Simulation summary

monoclinic Zr3Cu2Ga4 [C2/m] | DFT-r2SCAN | product of resistivity and electron mean free path along the least favourable axis 25.1 ×10⁻¹⁶ Ω m²
tetragonal La2RhPd3As4 [P-4m2] | DFT-r2SCAN | product of resistivity and electron mean free path along the least favourable axis 47.3 ×10⁻¹⁶ Ω m²
La2Pd4SnSi3 [P-4m2] | DFT-r2SCAN | product of resistivity and electron mean free path along the least favourable axis 24.4 ×10⁻¹⁶ Ω m²
BaAg3Sb2 [C2/m] | r2SCAN+rVV10 | product of resistivity and electron mean free path along the least favourable axis 140 ×10⁻¹⁶ Ω m²
ScCoGa5 [P4/mmm] | DFT-r2SCAN | product of resistivity and electron mean free path along the least favourable axis 24.1 ×10⁻¹⁶ Ω m²
orthorhombic NbCrB [Pnma] | DFT-r2SCAN | product of resistivity and electron mean free path along the least favourable axis 22.3 ×10⁻¹⁶ Ω m²
LaZnTl [P63/mmc] | DFT-r2SCAN | product of resistivity and electron mean free path along the least favourable axis 47.1 ×10⁻¹⁶ Ω m² | transport spin polarization -2 %
hexagonal Mg2Ag5Zn2 [P-6m2] | DFT-r2SCAN | product of resistivity and electron mean free path along the least favourable axis 12.1 ×10⁻¹⁶ Ω m²
Hf3CuO [Cmcm] | DFT-r2SCAN | product of resistivity and electron mean free path along the least favourable axis 22.6 ×10⁻¹⁶ Ω m²
orthorhombic LaAg6Sn6 [Immm] | DFT-r2SCAN | product of resistivity and electron mean free path along the least favourable axis 24.0 ×10⁻¹⁶ Ω m²
orthorhombic CrGeOS [Amm2] | r2SCAN+rVV10 | product of resistivity and electron mean free path along the least favourable axis 882 ×10⁻¹⁶ Ω m²
Ba8SrCa2 [C2/m] | DFT-r2SCAN | product of resistivity and electron mean free path along the least favourable axis 124 ×10⁻¹⁶ Ω m² | transport spin polarization 12 %
tetragonal V4Mo3Fe [P4/mmm] | DFT-r2SCAN | product of resistivity and electron mean free path along the least favourable axis 23.1 ×10⁻¹⁶ Ω m²
hexagonal SrMgAg2 [P63/mmc] | DFT-r2SCAN | product of resistivity and electron mean free path along the least favourable axis 21.7 ×10⁻¹⁶ Ω m²
tetragonal Zr2Ti5Co2Pd [P4/mbm] | DFT-r2SCAN | product of resistivity and electron mean free path along the least favourable axis 28.9 ×10⁻¹⁶ Ω m²
Sr3Ga4Al7 [C2/m] | DFT-r2SCAN | product of resistivity and electron mean free path along the least favourable axis 31.2 ×10⁻¹⁶ Ω m²